Computed values

- orthorhombic GaAlS3 (Cmc21): PET-OMAD-S+D3(BJ) (machine-learned potential) minimum optical phonon frequency ω_min at the Γ point (imaginary modes negative) 67.48 cm⁻¹
- Ba2Co2AlF11 (P32): r2SCAN+U net magnetic moment μ 0.00 μ_B/atom
- orthorhombic Y6Ir2Ga (Immm): r²SCAN E_form -0.66 eV per atom
- triclinic ScPSe4 (P-1), hole carriers: r2SCAN+SOC (remark: The undoped crystal's own electrons and holes change the coefficient by 10 μV/K or more up to 10¹⁸ per cm³ at 900 K, and the second set's often at heavier doping and lower temperature too. Those values hang on the gap, and on giving electrons and holes the same relaxation time. r2SCAN usually makes a gap too narrow. HSE06 gives these bands a gap of 1.72 eV) thermoelectric power at room temperature and a carrier density of 1e+18 cm⁻³ 616 μV K⁻¹, thermoelectric power at room temperature and a carrier density of 1e+19 cm⁻³ 418 μV K⁻¹, thermoelectric power at room temperature and a carrier density of 1e+20 cm⁻³ 224 μV K⁻¹, thermoelectric power at room temperature and a carrier density of 1e+21 cm⁻³ 60 μV K⁻¹
- monoclinic ScZrTe3 (C2/m): r2SCAN+rVV10 real part ε1 of the complex permittivity for 633 nm light 9.2, ε″(633 nm) 12
- monoclinic Na3NdBi2S6 (C2/m): r²SCAN hole effective mass along a 0.47 m0, hole effective mass along the b axis 0.78 m0, effective hole mass along the ab-plane normal 2.1 m0
- Fm-3m PbSe(100) on P-4m2 InGaSb2(100) [zincblende (110)]: r2SCAN+rVV10 interfacial work of separation 0.51 J m⁻², shortest distance across the interface 2.78 Å
- tetragonal Cs3MnF5 (I4/mcm): r2SCAN+U shifted to the HSE06 gap long-wavelength index of refraction 1.52, high-frequency dielectric constant ε∞ 2.30, refractive index at 589 nm 1.53, long-wavelength Δn 0.002, birefringence value (Δn) at λ = 589 nm 0.003, Abbe number (νd) 72
- orthorhombic CaIr3Si2 (Imma): r²SCAN PDOS(EF) of calcium 3d orbitals per eV per atom of Ca 0.13, PDOS(EF) of iridium 5d orbitals per eV per atom of Ir 0.35, PDOS(EF) of silicon 3p orbitals per eV per atom of Si 0.18
- triclinic C28H26N4NiS4 (P-1): r2SCAN+rVV10 mean Bader atomic volume of nitrogen 13.7 Å3, mean Bader atomic volume of hydrogen 6.4 Å3, mean Bader atomic volume of nickel 12.7 Å3, mean Bader atomic volume of carbon 10.1 Å3, mean Bader atomic volume of sulfur 27.9 Å3
- orthorhombic CuCrZrS4 (Imma): r²SCAN energy separation to the next valence band of the same spin 0.00 eV
- monoclinic ScPt2Si3 (C2/m): r²SCAN Pt–Si nearest-neighbor distance 2.31 Å, Sc–Pt nearest-neighbor distance 3.00 Å
- monoclinic Ho5S7 (C2/m): r²SCAN (remark: metallic, and in good metals electrons carry most of the heat) κel at room temperature from the Wiedemann–Franz relation 9.9 W/(m·K), ratio of bulk to shear moduli (K/G) 1.98, P-wave velocity VP 4.71 km s⁻¹, shear sound velocity 2.59 km s⁻¹, Debye sound velocity vD 2.89 km s⁻¹, T_Debye 305 K, glass limit of κ_lat 0.69 W/(m·K)
- Y6Zn5In (Immm): r²SCAN interband part of Im ε(ω) at a photon energy of 3 eV 14, interband part of Im ε(ω) at a photon energy of 5 eV 4.7
- trigonal ordered Sn0.5Ge0.5S0.5Se1.5 (P3m1): HSE06+D3(BJ) calculated Eg 0.69 eV
- monoclinic BaCuCrF7 (C2): r2SCAN+U energy separation to the next valence band of the same spin 0.00 eV
- orthorhombic RuIr5Ga6 (Immm): r²SCAN mean atomic volume 13.7 Å³ per atom
- CoAsTe (Pmn21): GGA-PBEsol minimum optical phonon frequency ω_min at the Γ point (imaginary modes negative) 118.8 cm⁻¹, electron-phonon coupling strength λ 0.095, average distance an electron travels between collisions at room temperature 20.81 nm
- YPdPt4Al2 (I4/mmm): r²SCAN interband part of Im ε(ω) at a photon energy of 3 eV 17, interband part of Im ε(ω) at a photon energy of 5 eV 7.4
- orthorhombic tantalum hemicarbide (Ta2C) (Pbcn), (010) face: r²SCAN workfunction 3.55 eV
- tetragonal V5Ge3 (I4/mcm), (411) face: r²SCAN specific surface energy 2.01 J m⁻²
- tetragonal Sr8AuP5 (I-4): r2SCAN+rVV10 bulk modulus B 42 GPa
- RuZn3 (I4/mmm), (101) surface, ending in half a plane of Zn over Zn, Zn and Ru: r²SCAN specific surface energy 1.71 J m⁻²
- orthorhombic CaCrB3O7 (Cmme): r2SCAN+U (remark: without LO-TO splitting) ω_max(Γ) 1208 cm⁻¹